Crystal & Space group & Theory & Result \\
\hline
Ag$_{4}$Cl$_{2}$IBr & I-4 & HSE12s & unit cell volume 490.0 Å³; number of formula units Z 2; volume per atom 30.63 Å³ \\
ScGaO3 & R3c & r²SCAN & unit cell volume (hexagonal axes) 318.0 Å³; number of formula units Z 6 \\
LiMg$_{2}$Ir$_{3}$ & P-62m & r²SCAN & unit-cell volume 85.98 Å³; number of atoms in the cell 6 \\
TiVSiGe & Cm & GGA-PBE & conventional cell volume (Z = 4) 237.4 Å³ \\
Ge3As2 & C2/m & r²SCAN & volume of the conventional unit cell (20 atoms) 499.2 Å³ \\
La2Cu2GeSn & P-6m2 & r²SCAN & cell volume 141.9 Å³; number of atoms in the cell 6 \\
HfAu$_{2}$ & I4/mmm & AM05 & unit-cell volume (6 atoms) 107.0 Å³ \\
cubic double perovskite Ba$_{2}$BiTaO$_{6}$ & - & r2SCANh & unit cell volume (40 atoms) 633.2 Å³; volume per atom 15.83 Å³ \\
In3AlP3As & Amm2 & SevenNet-0 (machine-learned potential) & unit-cell volume 409.8 Å³; number of atoms in the cell 16; volume per atom 25.61 Å³ \\
VSnSe$_{4}$ & P-3m1 & PBE+D3(BJ) & cell volume V 134.3 Å³; number of formula units Z 1 \\
Li$_{2}$MgCdBiSb & Pmm2 & r²SCAN & volume of the conventional unit cell (Z = 1) 152.8 Å³ \\
Li$_{3}$PS$_{4}$ & I-42m & GGA-PBEsol & unit cell volume (Z = 2) 306.2 Å³ \\
ordered Mg$_{0.4}$Zn$_{0.6}$O & Cm & MACE-MPA-0 (machine-learned potential) & conventional cell volume (20 atoms) 246.1 Å³ \\
CdPtF6 & R-3m & PBE+D3(BJ) & unit cell volume (hexagonal axes) 362.4 Å³; number of formula units Z 3 \\
BaZrCu & P4/nmm & optB88-vdW & cell volume V 164.0 Å³; number of atoms in the cell 6 \\
Hf$_{4}$AlC$_{2}$As & P-6m2 & GGA-PBEsol & unit cell volume (8 atoms) 127.0 Å³ \\
VCo & Pm-3m & r²SCAN & conventional cell volume 24.11 Å³; number of atoms in the cell 2 \\
NiGe & P6/mmm & PET-OMat-S (machine-learned potential) & unit cell volume 86.13 Å³; number of atoms in the cell 6; volume per atom 14.35 Å³ \\
Na$_{32}$Mn$_{7}$GaO$_{32}$ & P1 & r2SCAN+U & unit-cell volume (72 atoms) 961.2 Å³ \\
cubic perovskite PbSnO$_{3}$ & - & r²SCAN & unit cell volume (5 atoms) 67.70 Å³ \\
AlNbO$_{4}$ & P-1 & r2SCAN+D3(BJ)-ATM & unit-cell volume (Z = 4) 286.2 Å³ \\
CeSe4Cl6 & P-1 & r2SCAN+rVV10 & cell volume V (11 atoms) 321.8 Å³ \\
MnRhPtIn & F-43m & r²SCAN & unit-cell volume 252.4 Å³; number of formula units Z 4; volume per atom 15.78 Å³ \\
BaIn5 & P6/mmm & r²SCAN & unit cell volume (Z = 1) 177.7 Å³ \\